First-principles data

Calculations on Co3SCl4 (I2_12_12_1, orthorhombic) with r²SCAN+U yield a total magnetic moment per formula unit of 0.00 μB.
With r²SCAN+rVV10, we obtain for Li4CeSi2 (R-3m) a total magnetic moment per formula unit of 0.00 μB.
With r2SCAN meta-GGA, we obtain for ramsdellite titanium dioxide a total magnetic moment per formula unit of 0.00 μB.
With r²SCAN+rVV10, we obtain for SrInAlAs2 (P-3m1, trigonal) a total magnetic moment per formula unit of 0.00 μB.
Calculations on WReSe2Te2 (P-6m2, hexagonal) with LDA (VWN) yield a total magnetic moment per formula unit of 0.00 μB.
Calculations on cubic NiP2 (Pa-3) with r2SCAN meta-GGA yield a total magnetic moment per formula unit of 0.00 μB.
With r2SCAN meta-GGA, we obtain for L12-ordered Fe3Pt a total magnetic moment per formula unit of 9.29 μB.
With r²SCAN+rVV10, we obtain for FeAuSb6 (C2/m, monoclinic) a total magnetic moment per formula unit of 0.66 μB.
Calculations on ZrTi2B2C (Cmmm) with r2SCAN meta-GGA yield a total magnetic moment per formula unit of 0.00 μB.
Calculations on MoReCl7 (P1, triclinic) with r²SCAN+U yield a total magnetic moment per formula unit of 0.00 μB.
With r²SCAN+rVV10, we obtain for Pb6Bi (R-3m, rhombohedral) a total magnetic moment per formula unit of 0.00 μB.
With r²SCAN+U, we obtain for ZnMn3O4 (P-43m, cubic) a total magnetic moment per formula unit of 0.00 μB.
With r2SCAN meta-GGA, we obtain for Ba3CaTi4O12 (I4mm, tetragonal) a total magnetic moment per formula unit of 0.00 μB.
With HSE06 hybrid DFT, we obtain for YCoSi (P4/nmm) (remark: doubtful: it relaxed to a cell whose proportions differ from the given one's by over 8%; other calculations of this phase find no net moment) a total magnetic moment per formula unit of 1.76 μB.
Calculations on MgZrCoIn (P4_2/mmc, tetragonal) with DFT (PBEsol) yield a total magnetic moment per formula unit of 0.16 μB.
With r2SCAN meta-GGA, we obtain for Na2CoSnO4 (P2/m, monoclinic) (remark: another spin order may be lower) a total magnetic moment per formula unit of 3.00 μB.